Calculated properties

Compound; Symmetry; Functional; Remark; Number density of carriers of each sign without doping at 300 K [per cm³]; Number density of carriers of each sign without doping at 600 K [per cm³]; Number density of carriers of each sign without doping at 900 K [per cm³]
rhombohedral InGaAsP; R3m, #160; r2SCAN + spin-orbit coupling; The undoped crystal's own electrons and holes change the coefficient by 10 μV/K or more up to 10¹⁸ per cm³ at 600 K and up to 10¹⁹ at 900 K, and the second set's often at heavier doping and lower temperature too. Those values, of which some even have their sign reversed, hang on the gap, and on giving electrons and holes the same relaxation time. r2SCAN usually makes a gap too narrow. HSE06 gives these bands a gap of 0.61 eV; 8e+15; 4.3e+17; 2.4e+18